Calculated properties

BaGaSbS4 (P2_1/m, monoclinic); HSE; computed band gap: 3.1 eV
Ti2NbSi2 (P4/mbm); r²SCAN; colour CIELAB (L*): 76; colour CIELAB (a*): 0.00; colour CIELAB (b*): 1; colour CIELAB (C*): 1
TlGeI3 (Pnma, orthorhombic); r²SCAN+rVV10; electron mass (along b): 0.20 m_e; electron mass (along a): 0.50 m_e; electron mass (along c): 0.81 m_e
YAg7F12 (P-1); r²SCAN; shear modulus: 9.2 GPa; Young's modulus: 24.8 GPa; Poisson ratio: 0.35; density: 5.78 g/cm³; hydrostatic bulk modulus: 22.3 GPa; universal anisotropy index: 5.0
Sc2Ni12P7 (P-6); r²SCAN; interband ε2 (0.5 eV): 88; interband ε2 (0.75 eV): 48; interband ε2 (1 eV): 39; interband ε2 (1.25 eV): 28; interband ε2 (1.5 eV): 21; interband ε2 (2 eV): 16
FeTaO4 (Pna2_1, orthorhombic); r²SCAN+U; nearest neighbours (Ta–O): 1.91 Å; nearest neighbours (Fe–O): 1.92 Å
trigonal Mg4Ta2O9(0001) grown on rhombohedral NiTiO3(0001); r²SCAN+rVV10 with HSE06 band edges; valence offset (film less substrate): -0.95 eV; conduction offset (film less substrate): 0.78 eV
Fm-3m CaF2(110) on Fm-3m Al(110); r²SCAN+rVV10 (remark: this method missed its lab check); static permittivity of the film along the normal: 6.96